Computed values

With r2SCAN, we obtain for TlTaS₃ (Pnma) a magnetic moment per formula unit of 0.00 μB.
With rVV10, we obtain for RbFeMo₂O₈ (P3̄m1) (remark: in its own antiferromagnetic order) a magnetic moment per formula unit of 0.00 μB.
Calculations on CoFe(OH)₄ (C2/m) with r²SCAN+rVV10 yield a magnetic moment per formula unit of 0.00 μB.
With r2SCAN, we obtain for Mn₂FeBe₃ (C2/m) a magnetic moment per formula unit of 7.47 μB.
Calculations on LuInO₃ (P6₃cm) with r²SCAN+rVV10 yield a magnetic moment per formula unit of 0.00 μB.
With r2SCAN, we obtain for Mg2Cr3VS8 (R-3m) (remark: the magnetic order is undecided) a magnetic moment per formula unit of 11.00 μB.
Calculations on Ba₂VO₄ (P2₁/c) with r²SCAN+U (remark: the magnetic order is undecided) yield a magnetic moment per formula unit of 1.00 μB.
With r2SCAN, we obtain for Sc₃HfTc₂Al₂ (Pn3̄m) a magnetic moment per formula unit of 0.00 μB.